Simulation summary

Crystal, Space group, Case, Method, Remark, Result
Ba2Bi2Ca, Cmc21, H_i, r2SCAN+rVV10 with HSE06 band edges, -, transition level above valence band (+1/-1) 0.42 eV; transition level below conduction band (+1/-1) 0.94 eV
GaN4PZn2, I-4, N_i, r2SCAN with HSE06 band edges, -, transition level above valence band (+1/0) 1.91 eV; transition level below conduction band (+1/0) 1.97 eV; transition level above valence band (0/-1) 2.75 eV; transition level below conduction band (0/-1) 1.13 eV
CuBeGaSe3, Cm, Si on Ga's site, r2SCAN with HSE06 band edges, further charges may be stable, transition level above valence band (+1/-1) 1.29 eV; transition level below conduction band (+1/-1) 0.50 eV
Al7N8Y, Cm, "Al_N, Wyckoff site 2a, x = 0.7, y = 0, z = 0.01", hybrid DFT (HSE06), -, transition level above valence band (0/-1) 3.02 eV; transition level below conduction band (0/-1) 1.51 eV; transition level above valence band (-1/-2) 3.51 eV; transition level below conduction band (-1/-2) 1.02 eV
NdS2Tl, R-3m, H_i, r2SCAN+rVV10 with HSE06 band edges, 4f levels left out, transition level above valence band (+1/-1) 0.82 eV; transition level below conduction band (+1/-1) 1.33 eV
R-niobia, -, V_Nb, r2SCAN with HSE06 band edges, -, transition level above valence band (0/-1) 1.54 eV; transition level below conduction band (0/-1) 2.18 eV; transition level above valence band (-1/-2) 2.39 eV; transition level below conduction band (-1/-2) 1.33 eV
Zn3BeTe4, P-43m, Li on Zn's site, hybrid DFT (HSE06), -, transition level above valence band (0/-1) 0.10 eV; transition level below conduction band (0/-1) 2.68 eV
F2La3NbO4Se2, Pnma, "V_F, Wyckoff 4c, x = 0.06, y = 0.25, z = 0.83", DD-RSH-CAM, "further charges may be stable; By its imaginary polar vibration the perfect crystal would distort at 0 K, and these numbers are for the undistorted form", transition level above valence band (+1/0) 2.42 eV; transition level below conduction band (+1/0) 0.84 eV